Computed values

Formula & Symmetry & Method & Result \\
\hline
Li6YLuP4 & C2/m & HSE06 & calculated smallest direct gap 0.801 eV; hole mass (harmonic mean over directions) 0.311 m_e \\
InRh4S8 & F-43m & r²SCAN & formation energy -0.59 eV per atom \\
Sr2LaSnO & P4/mmm & r²SCAN+rVV10 & shear modulus 39.5 GPa; Young's modulus 97.1 GPa; Poisson ratio 0.23; density 5.68 g/cm³; hydrostatic bulk modulus 59.3 GPa; universal anisotropy index 0.01 \\
CaLaRu4Ge4 & P4/mmm & GGA-PBEsol & volume 18.1 Å³ per atom \\